Calculated properties

Task: estimate the PBEsol result for Hf₂ZrTi₃Sn₃ (Amm2, no. 38).
Answer: unit cell volume (Z = 2) 360.7 Å³

Task: estimate the r2SCAN0 result for Tb₃Fe₅O₁₂ (Ia3̄d, no. 230).
Answer: unit cell volume (Z = 8) 1883 Å³ and volume per atom 11.77 Å³

Task: estimate the SevenNet-l3i5+D3(BJ) (machine-learned potential) result for HgGaAlS₃Se (P1, no. 1).
Answer: unit cell volume (7 atoms) 161.1 Å³

Task: estimate the r2SCAN result for Y₂As₄O₉ (P1̄, no. 2).
Answer: unit cell volume 443.4 Å³ and number of formula units Z 2

Task: estimate the r2SCAN result for Ru₃IrSi₄ (Im3̄m, no. 229).
Answer: unit cell volume (Z = 2) 201.6 Å³

Q: What does optB88-vdW give for BaTiN₂ (I4̄2d, no. 122)?
A: The unit cell volume is 279.7 Å³ and the number of atoms in the cell is 16.

Q: What does LDA give for InAl₂As₃ (P3m1, no. 156)?
A: The unit cell volume (Z = 1) is 144.4 Å³.

Task: estimate the r2SCAN result for CaZn2O3 (Pmmn).
Answer: unit cell volume 138.1 Å³ and number of formula units Z 2

Q: What does PBE+U give for MnTeO4 (I41md)?
A: The unit cell volume is 294.2 Å³, the number of atoms in the cell is 24 and the volume per atom is 12.26 Å³.

Q: What does PBE give for Nd₆Co₆As₁₇ (I4̄3m, no. 217)?
A: The unit cell volume (Z = 2) is 1178 Å³.

Q: What does r2SCAN give for CaBeF4 (I41/a)?
A: The unit cell volume is 259.3 Å³, the number of atoms in the cell is 24 and the volume per atom is 10.81 Å³.

Q: What does PBE give for LiSc₂Ir (Fm3̄m, no. 225)?
A: The unit cell volume is 279.8 Å³ and the number of formula units Z is 4.

Q: What does r2SCAN give for MnHfF₆ (Fm3̄m, no. 225)?
A: The unit cell volume (32 atoms) is 553.2 Å³.

Task: estimate the PBEsol result for Mg₃Se₂Te (P3m1, no. 156).
Answer: unit cell volume (Z = 2) 340.5 Å³

Q: What does PBEsol give for Zr₃NbGa₂C₂ (P3m1, no. 156)?
A: The unit cell volume is 127.3 Å³ and the number of atoms in the cell is 8.

Q: What does MACE-MPA-0 (machine-learned potential) give for CoP (Pnma)?
A: The unit cell volume is 90.58 Å³ and the number of formula units Z is 4.